With Boltzmann transport with scattering in proportion to the density of states (r2SCAN's bands fitted to HSE06's, with spin-orbit coupling), we obtain for warwickite-type MgGaO(BO₃) (temperature: 900, bands: hse06, doping: 19) a Seebeck coefficient with 10¹⁹ electrons per cm³ at 900 K, with scattering in proportion to the density of states of -281 μV/K and a Seebeck coefficient with 10¹⁹ holes per cm³ at 900 K, with scattering in proportion to the density of states of 547 μV/K.